Simulation summary

Calculations on SrRh2As2 in I4/mmm (+2.4% uniaxial strain along [001]) with AM05 yield a volume of 19.5 Å³ per atom.